Task: estimate the r²SCAN+rVV10 result for Ca(NH₃)₂Br₂ [No. 12].
Answer: density of states effective mass for electrons 0.42 m_e, N_c at 300 K 6.7e+18 cm^-3, ΔE to next CB 0.79 eV, m_h 2.2 m_e, valence band DOS mass 2.4 m_e and effective density of states in the valence band at 300 K 9.2e+19 cm^-3

Q: What does r²SCAN give for Os₄ZnAl₆Si [No. 5]?
A: The G-modulus is 124 GPa and the Young's modulus of elasticity is 311 GPa.

Q: What does r²SCAN give for Ca₄MgZn₂ [No. 166]?
A: The average Ca Bader charge is 1.20 e, the average Mg Bader charge is -0.37 e and the average Zn Bader charge is -2.21 e.

Q: What does r²SCAN give for Mg6Pd16Si7 [Fm-3m]?
A: The theoretical bandgap is 0.00 eV.